Q: What does r2SCAN+U give for monoclinic RaCr(AsO4)2 in C2/m?
A: The formation energy relative to the convex hull is 22 meV/atom, the ρ is 5.28 g/cm^3 and the heat of formation with spin-orbit effects included is -1.989 eV per atom.

Q: What does r2SCAN give for Sr2TbPaO6 in P21/c (remark: 4f levels left out)?
A: The formation energy relative to the convex hull is 0.0 meV/atom and the ρ is 7.01 g/cm^3.

Task: estimate the r2SCAN+rVV10 result for hexagonal Cs3ReCl8 (cesium rhenium chloride) in P63mc.
Answer: formation energy relative to the convex hull 83 meV/atom, E_coh per atom 3.36 eV per atom, ρ 3.78 g/cm^3 and heat of formation with spin-orbit effects included -1.618 eV per atom

Task: estimate the r2SCAN+U result for LiMo3O4(PO4)3 in P-1.
Answer: formation energy relative to the convex hull 15 meV/atom and ρ 3.62 g/cm^3

Q: What does r2SCAN give for monoclinic K2Pt(CN)4Br2 in P21/c?
A: The formation energy relative to the convex hull is 335 meV/atom, the E_coh per atom is 4.87 eV per atom, the ρ is 3.32 g/cm^3 and the heat of formation with spin-orbit effects included is -0.282 eV per atom.

Task: estimate the r2SCAN result for rhombohedral Rb3Y3PuO8 (rubidium yttrium plutonium oxide) in R-3m.
Answer: formation energy relative to the convex hull 29 meV/atom, E_coh per atom 5.76 eV per atom, ρ 5.39 g/cm^3 and heat of formation with spin-orbit effects included -3.056 eV per atom

Task: estimate the r2SCAN result for triclinic K3InO3 (potassium indium oxide) in P-1.
Answer: formation energy relative to the convex hull 9 meV/atom, E_coh per atom 3.49 eV per atom and ρ 3.27 g/cm^3

Task: estimate the r2SCAN result for trigonal La2CF2 in P-3m1.
Answer: formation energy relative to the convex hull 4 meV/atom, E_coh per atom 5.99 eV per atom and ρ 5.97 g/cm^3

Q: What does r2SCAN give for cubic NaCaMnH6 (sodium calcium manganese hydride) in F-43m?
A: The formation energy relative to the convex hull is 10 meV/atom, the E_coh per atom is 2.60 eV per atom and the ρ is 2.27 g/cm^3.

Task: estimate the r2SCAN+rVV10 result for trigonal BiGeTe3 in P-31m.
Answer: formation energy relative to the convex hull 0.0 meV/atom, E_coh per atom 3.01 eV per atom, ρ 6.48 g/cm^3 and heat of formation with spin-orbit effects included -0.147 eV per atom

Task: estimate the r2SCAN result for Cs3LiIrO4 in C2/c.
Answer: formation energy relative to the convex hull 0.0 meV/atom, E_coh per atom 3.93 eV per atom, ρ 5.94 g/cm^3 and heat of formation with spin-orbit effects included -1.479 eV per atom

Q: What does r2SCAN give for rorisite (CaClF) in P4/nmm?
A: The formation energy relative to the convex hull is 0.0 meV/atom, the E_coh per atom is 4.94 eV per atom and the ρ is 3.06 g/cm^3.

Q: What does r2SCAN give for NaTl2AsF6 in Fm-3m?
A: The formation energy relative to the convex hull is 53 meV/atom, the E_coh per atom is 3.55 eV per atom, the ρ is 6.41 g/cm^3 and the heat of formation with spin-orbit effects included is -2.175 eV per atom.

Q: What does r2SCAN+rVV10 give for C14H20N2O in P-1?
A: The formation energy relative to the convex hull is 148 meV/atom, the E_coh per atom is 4.64 eV per atom and the ρ is 1.37 g/cm^3.

Q: What does r2SCAN+rVV10 give for Ba3P4 in Fdd2?
A: The formation energy relative to the convex hull is 0.0 meV/atom, the E_coh per atom is 4.17 eV per atom and the ρ is 4.26 g/cm^3.

Task: estimate the r2SCAN result for orthorhombic Bi2NpO6 (bismuth neptunium oxide) in Pnnm.
Answer: formation energy relative to the convex hull 69 meV/atom, E_coh per atom 4.94 eV per atom, ρ 8.18 g/cm^3 and heat of formation with spin-orbit effects included -1.969 eV per atom

Q: What does r2SCAN give for monoclinic BaPbCr2O8 (barium lead chromium oxide) in C2/m?
A: The formation energy relative to the convex hull is 55 meV/atom, the E_coh per atom is 5.00 eV per atom, the ρ is 4.64 g/cm^3 and the heat of formation with spin-orbit effects included is -2.089 eV per atom.

Task: estimate the r2SCAN+rVV10 result for (ClO2)RuF6 in P2/c.
Answer: formation energy relative to the convex hull 0.0 meV/atom, E_coh per atom 3.24 eV per atom and ρ 3.45 g/cm^3

Q: What does r2SCAN give for Y5Ir2O12 in C2/m?
A: The formation energy relative to the convex hull is 9 meV/atom, the E_coh per atom is 6.50 eV per atom, the ρ is 6.74 g/cm^3, the heat of formation with spin-orbit effects included is -2.889 eV per atom and the cohesive energy Ec including the spin-orbit interaction is 6.43 eV per atom.

Task: estimate the r2SCAN+rVV10 result for LaInTe2 in R-3m.
Answer: formation energy relative to the convex hull 113 meV/atom, E_coh per atom 4.19 eV per atom, ρ 5.79 g/cm^3 and heat of formation with spin-orbit effects included -1.208 eV per atom

Q: What does r2SCAN+U give for triclinic Sr2TiTaO6 (strontium titanium tantalum oxide) in P-1?
A: The formation energy relative to the convex hull is 0.0 meV/atom, the ρ is 6.52 g/cm^3 and the heat of formation with spin-orbit effects included is -3.405 eV per atom.

Q: What does r2SCAN give for Li2AlRhO4 in C2/m?
A: The formation energy relative to the convex hull is 7 meV/atom, the E_coh per atom is 5.13 eV per atom and the ρ is 4.95 g/cm^3.

Task: estimate the r2SCAN result for triclinic Ba2As2TeO9 in P-1.
Answer: formation energy relative to the convex hull 0.0 meV/atom, E_coh per atom 4.72 eV per atom, ρ 4.99 g/cm^3 and heat of formation with spin-orbit effects included -2.023 eV per atom

Task: estimate the r2SCAN+rVV10 result for orthorhombic BiSbS3 in Pnma.
Answer: formation energy relative to the convex hull 2 meV/atom, E_coh per atom 3.30 eV per atom, ρ 5.72 g/cm^3 and heat of formation with spin-orbit effects included -0.318 eV per atom